Calculated properties

Formula, Symmetry, Theory, Relaxation-time-normalized electrical conductivity of the undoped crystal parallel to the a axis at 600 K [×10¹⁸ per Ω m s], Relaxation-time-normalized electrical conductivity of the undoped crystal parallel to the a axis at 900 K [×10¹⁸ per Ω m s], Intrinsic c-axis conductivity normalised by the relaxation time τ at 600 K [×10¹⁸ per Ω m s], Intrinsic c-axis conductivity normalised by the relaxation time τ at 900 K [×10¹⁸ per Ω m s]
Ag2CdSiTe4, I-42m, HSE06+SOC, 0.00037, 0.014, 0.00034, 0.012